According to r2SCAN, monoclinic AgNa$_2$P$_4$O$_{12}$ [C2/c, monoclinic] has a saturation magnetic polarisation J$_s$ of 0.045 T.
According to r²SCAN+rVV10, KLiUSe3 [Cmcm] has a saturation magnetic polarisation J$_s$ of 0.14 T and a Fermi-level spin polarization of 100 %.
At the r2SCAN level, tetragonal Pd$_7$MnTe$_2$ [I4/mmm, tetragonal] shows a saturation magnetic polarisation J$_s$ of 0.31 T and a Fermi-level spin polarization of 17 %.
At the r2SCAN level, hexagonal Sn$_3$ZrSc$_5$ [P6$_3$/mcm, hexagonal] shows a saturation magnetic polarisation J$_s$ of 0.23 T and a Fermi-level spin polarization of 15 %.
According to r2SCAN, TiFe3C [Pm-3m] has a saturation magnetic polarisation J$_s$ of 0.36 T and a Fermi-level spin polarization of -51 %.
According to r2SCAN, cubic SnPtTa$_6$ [Pm-3, cubic] has a saturation magnetic polarisation J$_s$ of 0.060 T and a Fermi-level spin polarization of 18 %.
According to r²SCAN+rVV10, Mn2CrSe6 [C2/m] has a saturation magnetic polarisation J$_s$ of 0.50 T and a Fermi-level spin polarization of 45 %.
At the r2SCAN level, IrPt6Zn [C2/m] shows a saturation magnetic polarisation J$_s$ of 0.075 T and a Fermi-level spin polarization of 6 %.